First-principles data

* Be2Te5Zn3 (Imm2): HSE06 volume 26.2 Å3/atom
* monoclinic InSe (C2/m), sheet, 2 layers: PET-MAD-S 1.6+D3(BJ) (machine-learned potential) cleaving energy 0.44 J m⁻²